monoclinic RbHgF5 in C2/m by r2SCAN meta-GGA => E_form -1.67 eV atom⁻¹
Sr4Rh3Zn in Pmm2 by r2SCAN meta-GGA => total magnetic moment per atom 0.00 μB per atom
MnGaAl in Amm2 by MACE-MPA-0 (machine-learned potential) => compression modulus 86 GPa
tetragonal La4In2O(100) surface in I4/mmm, slab thickness = 12.2 Å by MVS => electronic DOS in a window of about ±0.2 eV centered on the Fermi energy 0.778 states/eV per atom